First-principles data

| crystal | symmetry | system | method | remark | result |
|---|---|---|---|---|---|
| ZnMg2N2 | #139 | +2% [100] uniaxial strain | PBEsol | - | lowest optical phonon at the zone centre (negative if imaginary) 159.1 cm⁻¹; mean lattice thermal conductivity at 300 K 14.02 W/(m K); lattice thermal conductivity across the c axis at 300 K 12.17 W/(m K); lattice thermal conductivity along the c axis at 300 K 17.73 W/(m K); mean lattice thermal conductivity at 300 K with a single isotope of each element 14.86 W/(m K) |
| lithium nitride hydride | #88 | conduction-band electrons | HSE06 with spin–orbit coupling | - | Seebeck coefficient at 300 K (doping 1e+18 per cm³) -403 μV/K; Seebeck coefficient at 300 K (doping 1e+19 per cm³) -212 μV/K; Seebeck coefficient at 300 K (doping 1e+20 per cm³) -69 μV/K; Seebeck coefficient at 300 K (doping 1e+21 per cm³) -77 μV/K |
| 4H-SiC | P63mc | Ni on C's site, site 2a at 0 0 0.19 | DD-RSH-CAM | - | zero phonon line (hole capture at charge +1) 1.69 eV; relaxation energy (hole capture at charge +1) 0.63 eV; mean phonon energy (hole capture at charge +1) 58 meV; classical barrier to nonradiative capture (hole capture at charge +1) 0.46 eV; emission peak if radiative (hole capture at charge +1) 1.07 eV; emission width at 300 K (hole capture at charge +1) 0.50 eV |
| SrZn3Al2 | P6/mmm | - | r2SCAN | - | volume 19 Å³/atom |
| SnGeSi4 | #44 | - | PET-OMat-S (machine-learned potential) | - | lowest optical phonon at the zone centre (negative if imaginary) 76.99 cm⁻¹; mean lattice thermal conductivity at 300 K 43.13 W/(m K); mean lattice thermal conductivity at 300 K with a single isotope of each element 48.26 W/(m K) |
| KCdCO3H | #187 | at the lattice parameters of KCdCO3F | PBEsol | - | hole mass (harmonic mean over directions) 1.364 m_e |
| Au5Ac | #191 | - | r2SCAN | - | density 15.40 g/cm³; energy above competing phases 28 meV/atom; cohesive energy 3.94 eV/atom; states at Fermi level 0.49 per eV per atom |
| RuCo2Si2 | #139 | - | HSE06 | without LO-TO splitting | highest zone-center phonon 555 cm-1 |
| MoMgCa2O6 | #14 | - | r2SCAN | - | elastic constant (C44) 104 GPa; elastic constant (C55) 88.9 GPa; elastic constant (C66) 77.0 GPa; elastic constant (C15) 2.8 GPa; elastic constant (C25) -3.7 GPa; elastic constant (C35) 6.6 GPa |
| Pd9Te4 | #14 | - | r2SCAN | metallic, and in good metals electrons carry most of the heat | bulk over shear modulus 3.71; longitudinal sound speed 3.78 km/s; transverse sound speed 1.68 km/s; mean sound speed 1.90 km/s; Debye temperature 215 K; minimum lattice thermal conductivity 0.57 W/(m K) |
| Al3PdSr2 | #166 | - | r2SCAN | - | bulk modulus 61 GPa |
| V2GaN | P63/mmc | - | r2SCAN | - | density 6.61 g/cm³; cohesive energy 5.11 eV/atom; states at Fermi level 0.678 per eV per atom |
| SrCrF4 | I4/mcm | - | r²SCAN+U | - | mean voltage with Li down to 1.5 V 2.25 V; capacity for Li down to 1.5 V 249 mAh/g; change of volume with Li down to 1.5 V 6 % |
| ScAgSrTe3 | #62 | vacancy on the Sc sublattice (V_{Sc}) | r²SCAN+rVV10 with HSE06 band edges | further charges may be stable | transition level above valence band (+1/-2) 0.07 eV; transition level below conduction band (+1/-2) 1.07 eV; transition level above valence band (-2/-3) 0.38 eV; transition level below conduction band (-2/-3) 0.76 eV |
| Ni2VGa | I4/mmm | - | r2SCAN | - | reflectance (450 nm) 57 %; reflectance (550 nm) 52 %; reflectance (633 nm) 49 %; reflectance (650 nm) 49 % |
| kotulskite (palladium monotelluride) | - | biaxially strained by +2.4% in the (10-10) plane | PET-MAD-S 1.6 (machine-learned potential) | - | lowest optical phonon at the zone centre (negative if imaginary) 60.10 cm⁻¹ |